1. Ag3Al2Y (No. 65): r2SCAN unscreened plasma energy of free electrons 5.37 eV, least unscreened plasma energy over polarisations 5.07 eV, lowest plasmon 11.16 eV, plasmonic quality −ε1/ε2 at 633 nm 0.06, sunlight absorbed by an opaque piece 41 %, daylight through a 10 nm film 33 %
2. Hf4Al3C6 (P63/mmc): r2SCAN unscreened plasma energy of free electrons 3.34 eV, least unscreened plasma energy over polarisations 0.43 eV, lowest plasmon 0.97 eV, interband onset 1.01 eV, width of clear window above plasmon 0.04 eV, sunlight absorbed by an opaque piece 60 %
3. LaMoOP (No. 129): r2SCAN unscreened plasma energy of free electrons 2.79 eV, least unscreened plasma energy over polarisations 0.31 eV, lowest plasmon 15.37 eV, sunlight absorbed by an opaque piece 60 %, daylight through a 10 nm film 30 %, width of hyperbolic range 0.33 eV
4. BiCu2Pd5 (No. 139): r2SCAN unscreened plasma energy of free electrons 4.18 eV, least unscreened plasma energy over polarisations 4.04 eV, plasmonic quality −ε1/ε2 at 633 nm 0.31, sunlight absorbed by an opaque piece 36 %, daylight through a 10 nm film 20 %, width of hyperbolic range 0.00 eV
5. CoNiSb4 (No. 10): r2SCAN unscreened plasma energy of free electrons 3.99 eV, least unscreened plasma energy over polarisations 2.96 eV, lowest plasmon 17.40 eV, sunlight absorbed by an opaque piece 44 %, daylight through a 10 nm film 14 %, width of hyperbolic range 0.00 eV
6. BaGaSn (No. 156): r2SCAN unscreened plasma energy of free electrons 3.27 eV, least unscreened plasma energy over polarisations 3.01 eV, lowest plasmon 10.69 eV, interband onset 0.38 eV, sunlight absorbed by an opaque piece 57 %, daylight through a 10 nm film 35 %
7. Al2Ba (No. 191): r2SCAN unscreened plasma energy of free electrons 2.77 eV, least unscreened plasma energy over polarisations 1.58 eV, lowest plasmon 1.82 eV, width of clear window above plasmon 0.00 eV, sunlight absorbed by an opaque piece 53 %, daylight through a 10 nm film 41 %
8. Lu2NS (No. 194): r2SCAN unscreened plasma energy of free electrons 4.18 eV, least unscreened plasma energy over polarisations 2.02 eV, lowest plasmon 17.46 eV, sunlight absorbed by an opaque piece 58 %, width of hyperbolic range 0.67 eV
9. Mg4PtSn3 (P4/mmm): r2SCAN unscreened plasma energy of free electrons 8.00 eV, least unscreened plasma energy over polarisations 5.30 eV, lowest plasmon 12.98 eV, plasmonic quality −ε1/ε2 at 633 nm 1.7, sunlight absorbed by an opaque piece 18 %, daylight through a 10 nm film 24 %
10. H3IrY (No. 63): r2SCAN unscreened plasma energy of free electrons 4.40 eV, least unscreened plasma energy over polarisations 0.71 eV, lowest plasmon 2.51 eV, width of clear window above plasmon 0.00 eV, sunlight absorbed by an opaque piece 53 %
11. CaGaF6 (Fm-3m): r2SCAN unscreened plasma energy of free electrons 1.10 eV, lowest plasmon 1.15 eV, width of clear window above plasmon 8.64 eV, sunlight absorbed by an opaque piece 84 %, daylight through a 10 nm film 99 %, mean interband ε2 from 800 to 2500 nm 0.96
12. Bi3La (No. 63): r2SCAN+rVV10 unscreened plasma energy of free electrons 5.56 eV, least unscreened plasma energy over polarisations 4.14 eV, lowest plasmon 13.44 eV, plasmonic quality −ε1/ε2 at 633 nm 0.74, sunlight absorbed by an opaque piece 29 %, daylight through a 10 nm film 28 %
13. InTe5Y6 (No. 12): r2SCAN+rVV10 unscreened plasma energy of free electrons 3.93 eV, least unscreened plasma energy over polarisations 3.82 eV, lowest plasmon 15.54 eV, sunlight absorbed by an opaque piece 58 %, daylight through a 10 nm film 47 %, width of hyperbolic range 0.00 eV
14. Sc2RuIn (P4/mmm): r2SCAN unscreened plasma energy of free electrons 4.34 eV, least unscreened plasma energy over polarisations 3.74 eV, lowest plasmon 12.51 eV, sunlight absorbed by an opaque piece 46 %, daylight through a 10 nm film 23 %, width of hyperbolic range 0.00 eV
15. Ta3Nb3Ru2 (Immm): r2SCAN unscreened plasma energy of free electrons 5.37 eV, least unscreened plasma energy over polarisations 4.32 eV, lowest plasmon 22.02 eV, plasmonic quality −ε1/ε2 at 633 nm 0.09, sunlight absorbed by an opaque piece 36 %, daylight through a 10 nm film 18 %
16. CuSe2 (copper diselenide) (No. 194): r2SCAN unscreened plasma energy of free electrons 4.28 eV, least unscreened plasma energy over polarisations 3.98 eV, lowest plasmon 16.45 eV, sunlight absorbed by an opaque piece 48 %, width of hyperbolic range 0.00 eV [observed: CuSe2 (phase not stated): plasma energy = 5.4 eV (approximate, free-carrier part with interband transitions removed, reflectivity Drude-oscillator fit)]
17. RhPt3Zn (Cmcm): r2SCAN unscreened plasma energy of free electrons 4.31 eV, least unscreened plasma energy over polarisations 2.73 eV, plasmonic quality −ε1/ε2 at 633 nm 0.40, sunlight absorbed by an opaque piece 29 %, daylight through a 10 nm film 14 %, width of hyperbolic range 0.00 eV
18. GaGeIr4Zn2 (No. 123): r2SCAN unscreened plasma energy of free electrons 5.66 eV, least unscreened plasma energy over polarisations 5.61 eV, lowest plasmon 19.91 eV, sunlight absorbed by an opaque piece 46 %, daylight through a 10 nm film 27 %, width of hyperbolic range 0.00 eV
19. Ag9Ca2Sn (No. 166): r2SCAN unscreened plasma energy of free electrons 4.51 eV, least unscreened plasma energy over polarisations 4.38 eV, lowest plasmon 9.15 eV, plasmonic quality −ε1/ε2 at 633 nm 0.96, sunlight absorbed by an opaque piece 27 %, daylight through a 10 nm film 30 %
20. As2Bi2PdPt7 (No. 139): r2SCAN unscreened plasma energy of free electrons 4.40 eV, least unscreened plasma energy over polarisations 2.68 eV, lowest plasmon 14.25 eV, plasmonic quality −ε1/ε2 at 633 nm 0.47, sunlight absorbed by an opaque piece 32 %, daylight through a 10 nm film 23 %
21. AgBa2Ga3Pt4 (No. 115): r2SCAN unscreened plasma energy of free electrons 4.28 eV, least unscreened plasma energy over polarisations 2.84 eV, lowest plasmon 11.61 eV, plasmonic quality −ε1/ε2 at 633 nm 0.28, sunlight absorbed by an opaque piece 40 %, daylight through a 10 nm film 35 %
22. Ga7NiY2 (No. 99): r2SCAN unscreened plasma energy of free electrons 3.50 eV, least unscreened plasma energy over polarisations 2.48 eV, lowest plasmon 14.25 eV, plasmonic quality −ε1/ε2 at 633 nm 0.11, sunlight absorbed by an opaque piece 36 %, daylight through a 10 nm film 15 %
23. Y2AgAu3 (P-3m1): r2SCAN unscreened plasma energy of free electrons 4.14 eV, least unscreened plasma energy over polarisations 3.97 eV, lowest plasmon 11.84 eV, plasmonic quality −ε1/ε2 at 633 nm 0.61, sunlight absorbed by an opaque piece 33 %, daylight through a 10 nm film 41 %
24. NiSi2Sm (No. 63): r2SCAN unscreened plasma energy of free electrons 4.73 eV, least unscreened plasma energy over polarisations 3.76 eV, lowest plasmon 16.60 eV, sunlight absorbed by an opaque piece 46 %, daylight through a 10 nm film 27 %, width of hyperbolic range 0.00 eV